Computed values

Formula, Symmetry, Functional, Formation energy per atom [eV per atom]
CaCuZnGe2, I-4m2, r2SCAN, -0.4